Within r²SCAN, Hf3V4P4 (space group Immm) is found to have a V-site Vzz of 2.05 ×10²¹ V/m², an asymmetry parameter η of the V EFG tensor of 0.55, an unsigned quadrupole coupling constant (QCC) of V of 2.58 MHz and a highest ν_NQR(V) of 0.535 MHz. CsCrP2S7 (space group C2) was studied in r²SCAN, where its Cs-site Vzz equals 6.15 ×10²¹ V/m², its asymmetry parameter η of the Cs EFG tensor equals 0.55, its unsigned quadrupole coupling constant (QCC) of Cs equals 0.510 MHz, its highest ν_NQR(Cs) equals 0.106 MHz, its Cr-site Vzz equals -0.62 ×10²¹ V/m² and its asymmetry parameter η of the Cr EFG tensor equals 0.32. Within r²SCAN+rVV10, C12H10ClN3O4 (space group P-1) is found to have a Cl-site Vzz of 35.0 ×10²¹ V/m², an asymmetry parameter η of the Cl EFG tensor of 0.18, an unsigned quadrupole coupling constant (QCC) of Cl of 69.1 MHz and a highest ν_NQR(Cl) of 34.8 MHz. Within r²SCAN, Pt5AgZn6 (space group Cmmm) is found to have an Ag-site Vzz of 9.58 ×10²¹ V/m² and an asymmetry parameter η of the Ag EFG tensor of 0.12. Within r²SCAN, ordered Hf0.5Ti0.5Al (space group P4/mmm) is found to have a Hf-site Vzz of 9.12 ×10²¹ V/m², an asymmetry parameter η of the Hf EFG tensor of 0.00, an unsigned quadrupole coupling constant (QCC) of Hf of 743 MHz, a highest ν_NQR(Hf) of 159 MHz, a Ti-site Vzz of 2.71 ×10²¹ V/m² and an asymmetry parameter η of the Ti EFG tensor of 0.00. Within r²SCAN+rVV10, AgCuCdSnSe4 (space group I-4) is found to have an Ag-site Vzz of -3.47 ×10²¹ V/m², an asymmetry parameter η of the Ag EFG tensor of 0.00, a Cu-site Vzz of 2.42 ×10²¹ V/m², an asymmetry parameter η of the Cu EFG tensor of 0.00, an unsigned quadrupole coupling constant (QCC) of Cu of 12.9 MHz and a highest ν_NQR(Cu) of 6.44 MHz. Within r²SCAN+U, SrCrO(AsO4) (space group C2/c) is found to have a Sr-site Vzz of 10.6 ×10²¹ V/m², an asymmetry parameter η of the Sr EFG tensor of 0.57, an unsigned quadrupole coupling constant (QCC) of Sr of 78.2 MHz, a highest ν_NQR(Sr) of 12.7 MHz, a Cr-site Vzz of -15.6 ×10²¹ V/m² and an asymmetry parameter η of the Cr EFG tensor of 0.18. Within r²SCAN, Li2Sn (space group Cmcm) is found to have a Li-site Vzz of -0.03 ×10²¹ V/m², a Sn-site Vzz of -23.9 ×10²¹ V/m² and an asymmetry parameter η of the Sn EFG tensor of 0.25. Within r²SCAN, Ca2MnAlSe5 (space group Cmc2_1) is found to have a Mn-site Vzz of 0.98 ×10²¹ V/m², an asymmetry parameter η of the Mn EFG tensor of 0.01, an unsigned quadrupole coupling constant (QCC) of Mn of 7.79 MHz, a highest ν_NQR(Mn) of 2.34 MHz, an Al-site Vzz of -1.36 ×10²¹ V/m² and an asymmetry parameter η of the Al EFG tensor of 0.48. CeAgBr6 (space group P-1) was studied in r²SCAN+rVV10, where its Ag-site Vzz equals -3.59 ×10²¹ V/m² and its asymmetry parameter η of the Ag EFG tensor equals 0.86. Within r²SCAN, PbPdTeO6 (space group P-31c) is found to have a Pb-site Vzz of -14.2 ×10²¹ V/m², an asymmetry parameter η of the Pb EFG tensor of 0.00, a Te-site Vzz of 5.54 ×10²¹ V/m², an asymmetry parameter η of the Te EFG tensor of 0.00, an O-site Vzz of -13.5 ×10²¹ V/m² and an asymmetry parameter η of the O EFG tensor of 0.43. Within r²SCAN, TmWC2 (space group Pnma) is found to have a W-site Vzz of 20.8 ×10²¹ V/m² and an asymmetry parameter η of the W EFG tensor of 0.37. Within r²SCAN, Sr2LaPtO6 (space group P21/c) is found to have a Sr-site Vzz of -4.30 ×10²¹ V/m², an asymmetry parameter η of the Sr EFG tensor of 0.40, an unsigned quadrupole coupling constant (QCC) of Sr of 31.7 MHz, a highest ν_NQR(Sr) of 5.22 MHz, a La-site Vzz of 4.67 ×10²¹ V/m² and an asymmetry parameter η of the La EFG tensor of 0.49. Sr2FeO3Br (space group P4/nmm) was studied in r²SCAN+U+rVV10, where its Fe-site Vzz equals 3.37 ×10²¹ V/m², its asymmetry parameter η of the Fe EFG tensor equals 0.00, its Br-site Vzz equals 1.48 ×10²¹ V/m², its asymmetry parameter η of the Br EFG tensor equals 0.00, its unsigned quadrupole coupling constant (QCC) of Br equals 11.1 MHz and its highest ν_NQR(Br) equals 5.54 MHz. Within r²SCAN+rVV10, Hf3Bi2Te2 (space group C2/m) is found to have a Bi-site Vzz of 17.0 ×10²¹ V/m², an asymmetry parameter η of the Bi EFG tensor of 0.09, an unsigned quadrupole coupling constant (QCC) of Bi of 174 MHz, a highest ν_NQR(Bi) of 29.0 MHz, a Te-site Vzz of 4.77 ×10²¹ V/m² and an asymmetry parameter η of the Te EFG tensor of 0.03. GdMnCl6 (space group C2) was studied in r²SCAN+U+rVV10, where its Gd-site Vzz equals 8.08 ×10²¹ V/m², its asymmetry parameter η of the Gd EFG tensor equals 0.23, its unsigned quadrupole coupling constant (QCC) of Gd equals 248 MHz, its highest ν_NQR(Gd) equals 125 MHz, its Mn-site Vzz equals 5.23 ×10²¹ V/m² and its asymmetry parameter η of the Mn EFG tensor equals 0.07.